DFT results

With r2SCAN, we obtain for Ca3Ga2Si3O12 [Ia-3d] (at 600 K) a κ_lat without phonon-isotope scattering of 4.4 W/(m·K), an isochoric heat capacity Cv of 3.44 MJ/(m³ K), a heat-capacity-weighted anharmonic linewidth-to-frequency ratio in percent of 2.5 and a cubic-to-harmonic force ratio in percent at classical thermal displacements of 19.
With r2SCAN, we obtain for Zn4B6O13 [I-43m, no. 217] (600 K) a κ_lat without phonon-isotope scattering of 13 W/(m·K), an isochoric heat capacity Cv of 3.78 MJ/(m³ K) and a cubic-to-harmonic force ratio in percent at classical thermal displacements of 15.